DFT results

1. CrAl$_3$ (No. 139): HSE06 magnetic moment per formula unit 0.00 μB